Computed values

Formula & Space group & Theory & Result \\
\hline
face-centered cubic Pt & - & GGA-PBE & unit cell volume (4 atoms) 62.41 Å³; volume per atom 15.60 Å³ \\
Ca$_3$N$_2$ & C2/m & r²SCAN & unit cell volume (Z = 8) 756.8 Å³; volume per atom 18.92 Å³ \\
BeSe & P2/m & r²SCANh & unit cell volume 262.4 Å³; number of formula units Z 8 \\
Hf6VSb2 & P-62m & MACE-MPA-0 (machine-learned potential) & unit cell volume 190.5 Å³; number of formula units Z 1 \\
TlAgS & Pnma & r²SCAN & unit cell volume (Z = 4) 291.6 Å³ \\
Sc$_4$O$_3$N$_2$ & Cmcm & r²SCAN & unit cell volume (Z = 4) 405.7 Å³; volume per atom 11.27 Å³ \\
Ta$_3$Pt$_2$ & I4/mmm & MACE-MPA-0 (machine-learned potential) & unit cell volume (10 atoms) 169.5 Å³; volume per atom 16.95 Å³ \\
Nb$_5$Fe$_3$ & P4/mmm & r²SCAN & unit cell volume 124.9 Å³; number of formula units Z 1 \\
MgRhCu2 & P4/mmm & rMS-RPBEl & unit cell volume 53.52 Å³; number of atoms in the cell 4 \\
ordered Si$_{0.5}$Ge$_{0.5}$ & Fmmm & PET-MAD-S 1.6 (machine-learned potential) & unit cell volume (16 atoms) 362.2 Å³ \\
Ru & R$\bar{3}$m & MS0 & unit cell volume (hexagonal axes) 120.6 Å³; number of atoms in the cell 9; volume per atom 13.40 Å³ \\
Pd$_3$As$_2$Se$_4$ & Pbca & GGA-PBEsol & unit cell volume (Z = 4) 679.7 Å³; volume per atom 18.88 Å³ \\
VFeSb & F$\bar{4}$3m & PET-OMAD-S (machine-learned potential) & unit cell volume 187.3 Å³; number of atoms in the cell 12 \\
Ba$_3$SiO & Imma & BEEF-vdW & unit cell volume 627.0 Å³; number of atoms in the cell 20 \\
Au$_3$In & I4/mmm & PET-OMAD-S (machine-learned potential) & unit cell volume (Z = 2) 143.1 Å³ \\
La2MgAg4Sn3 & P-4m2 & r²SCAN & unit cell volume (10 atoms) 242.2 Å³; volume per atom 24.22 Å³ \\
Fe$_2$Mo$_3$N$_6$ & P$\bar{3}$1m & r²SCAN & unit cell volume (22 atoms) 223.3 Å³ \\
HfNi$_2$Si$_3$ & I4/mmm & r²SCAN & unit cell volume 330.0 Å³; number of atoms in the cell 24; volume per atom 13.75 Å³ \\
Nb$_5$MoC$_3$N$_3$ & P3m1 & HSE & unit cell volume 126.4 Å³; number of atoms in the cell 12 \\
ErPt$_3$ & Pm$\bar{3}$m & r²SCAN0 & unit cell volume 66.12 Å³; number of formula units Z 1 \\
BaIn$_2$Sb$_2$ & R$\bar{3}$m & r²SCAN+rVV10 & unit cell volume (hexagonal axes) 529.7 Å³; number of atoms in the cell 15 \\
RhCdAuZn$_3$ & I4/mmm & PET-OMat-S (machine-learned potential) & unit cell volume 384.6 Å³; number of formula units Z 4; volume per atom 16.03 Å³ \\
LiZr$_3$Te$_6$ & P$\bar{3}$1m & optB86b-vdW & unit cell volume 280.6 Å³; number of formula units Z 1 \\
CdAs$_2$ & I4$_1$22 & GGA-PBE & unit cell volume (12 atoms) 319.3 Å³ \\
AgInTe$_2$ & R3m & vdW-DF-cx & unit cell volume (hexagonal axes, 12 atoms) 404.6 Å³ \\
Be$_2$SnSiAs$_4$ & I$\bar{4}$ & PET-MAD-S 1.6+D3(BJ) (machine-learned potential) & unit cell volume 323.1 Å³; number of formula units Z 2 \\
B2 LiAg & - & GGA-PBE & unit cell volume (2 atoms) 32.08 Å³ \\
MgCo4Zn3 & P4/mmm & optB86b-vdW & unit cell volume (8 atoms) 98.17 Å³ \\
SnWO$_5$ & Pm & GGA-PBEsol & unit cell volume (7 atoms) 95.52 Å³; volume per atom 13.65 Å³ \\
InSn & P6$_3$/mmc & PET-MAD-S 1.6 (machine-learned potential) & unit cell volume (Z = 2) 115.5 Å³ \\
Lu3NiGa2In2Ge & Amm2 & PET-OMat-S (machine-learned potential) & unit cell volume (Z = 2) 362.6 Å³ \\
InSe2 & P-3m1 & r²SCAN & unit cell volume (Z = 1) 72.85 Å³ \\